formula	symmetry	method	cell volume [Å³]	number of formula units Z
LiInTe2	P-3m1	MACE-MPA-0 (machine-learned potential)	109.4	1